Calculated properties

With r2SCAN+U, we obtain for inverse spinel NiGa<sub>2</sub>O<sub>4</sub> (space group Imma) an electrons per atom (filled shells, Ni 3d) of 8.2, a band centre from the valence band top (filled shells, Ni 3d) of -2.58 eV, an electrons per atom (filled shells, Ga 4s) of 0.5, a band centre from the valence band top (filled shells, Ga 4s) of -6.70 eV, an electrons per atom (filled shells, Ga 4p) of 0.7 and a band centre from the valence band top (filled shells, Ga 4p) of -4.69 eV.

With r²SCAN, we obtain for Gd<sub>3</sub>Ag<sub>2</sub>Al<sub>7</sub> (space group R-3m) an electrons per atom (filled shells, Al 3p) of 2.3 and a band centre from the Fermi level (filled shells, Al 3p) of -3.23 eV.

Calculations on Na<sub>3</sub>GaF<sub>6</sub> (space group P2<sub>1</sub>/c) with r²SCAN yield an electrons per atom (filled shells, Ga 4s) of 0.4, a band centre from the valence band top (filled shells, Ga 4s) of -4.30 eV, an electrons per atom (filled shells, Ga 4p) of 0.6, a band centre from the valence band top (filled shells, Ga 4p) of -2.46 eV, an electrons per atom (filled shells, F 2p) of 5.7 and a band centre from the valence band top (filled shells, F 2p) of -0.99 eV.

With r²SCAN, we obtain for Ba3PtGa2 (space group C2/c) an electrons per atom (filled shells, Ba 5p) of 6.0, a band centre from the Fermi level (filled shells, Ba 5p) of -14.18 eV, an electrons per atom (filled shells, Pt 5d) of 9.3, a band centre from the Fermi level (filled shells, Pt 5d) of -3.00 eV, an electrons per atom (filled shells, Ga 4s) of 1.4 and a band centre from the Fermi level (filled shells, Ga 4s) of -6.07 eV.

Calculations on Nb<sub>4</sub>AuC<sub>2</sub>S (space group P-6m2) with r²SCAN yield an electrons per atom (filled shells, Nb 4d) of 4.1, a band centre from the Fermi level (filled shells, Nb 4d) of -3.63 eV, an electrons per atom (filled shells, Au 5d) of 9.6, a band centre from the Fermi level (filled shells, Au 5d) of -4.60 eV, an electrons per atom (filled shells, C 2p) of 3.2 and a band centre from the Fermi level (filled shells, C 2p) of -4.77 eV.

Calculations on Sr<sub>3</sub>Au<sub>7</sub>Ge<sub>4</sub> (space group Imm2) with r²SCAN yield an electrons per atom (filled shells, Au 5d) of 9.7, a band centre from the Fermi level (filled shells, Au 5d) of -4.70 eV, an electrons per atom (filled shells, Ge 4s) of 1.6, a band centre from the Fermi level (filled shells, Ge 4s) of -8.53 eV, an electrons per atom (filled shells, Ge 4p) of 3.2 and a band centre from the Fermi level (filled shells, Ge 4p) of -3.19 eV.

Calculations on Ca<sub>2</sub>Pd<sub>3</sub>AgAs<sub>4</sub> (space group P-4m2) with r²SCAN yield an electrons per atom (filled shells, As 4p) of 3.9 and a band centre from the Fermi level (filled shells, As 4p) of -3.59 eV.

Calculations on TlAs<sub>4</sub>O<sub>6</sub>I (space group P6/mmm) with r2SCAN+rVV10 yield an electrons per atom (filled shells, Tl 6s) of 2.0, a band centre from the valence band top (filled shells, Tl 6s) of -3.29 eV, an electrons per atom (filled shells, Tl 6p) of 0.5, a band centre from the valence band top (filled shells, Tl 6p) of -3.37 eV, an electrons per atom (filled shells, As 4s) of 1.4 and a band centre from the valence band top (filled shells, As 4s) of -7.99 eV.

With r2SCAN+U, we obtain for NiSnTeO<sub>6</sub> (space group P-31c) an electrons per atom (filled shells, Te 5s) of 0.7, a band centre from the valence band top (filled shells, Te 5s) of -9.64 eV, an electrons per atom (filled shells, Te 5p) of 1.2, a band centre from the valence band top (filled shells, Te 5p) of -5.45 eV, an electrons per atom (filled shells, O 2p) of 5.0 and a band centre from the valence band top (filled shells, O 2p) of -2.68 eV.

Calculations on Ca<sub>2</sub>RhO<sub>4</sub> (space group Pbam) with r²SCAN yield an electrons per atom (filled shells, Rh 4d) of 7.0, a band centre from the Fermi level (filled shells, Rh 4d) of -3.23 eV, an electrons per atom (filled shells, O 2p) of 5.1 and a band centre from the Fermi level (filled shells, O 2p) of -3.27 eV.

With r2SCAN+rVV10, we obtain for TlCeTeS (space group R3m) an electrons per atom (filled shells, Te 5s) of 1.7, a band centre from the valence band top (filled shells, Te 5s) of -10.83 eV, an electrons per atom (filled shells, Te 5p) of 4.4, a band centre from the valence band top (filled shells, Te 5p) of -2.26 eV, an electrons per atom (filled shells, S 3p) of 4.6 and a band centre from the valence band top (filled shells, S 3p) of -3.07 eV.

With r²SCAN, we obtain for La<sub>2</sub>MnRh<sub>4</sub>As<sub>3</sub> (space group P-4m2) an electrons per atom (filled shells, Rh 4d) of 8.3, a band centre from the Fermi level (filled shells, Rh 4d) of -2.95 eV, an electrons per atom (filled shells, As 4s) of 1.5, a band centre from the Fermi level (filled shells, As 4s) of -12.02 eV, an electrons per atom (filled shells, As 4p) of 3.5 and a band centre from the Fermi level (filled shells, As 4p) of -4.34 eV.